Li2As [No. 62] by r²SCAN → unit cell volume 184.4 Å³, number of atoms in the cell 12
P2I2Br2 [No. 2] by rev-vdW-DF2 → unit cell volume 199.1 Å³, number of atoms in the cell 6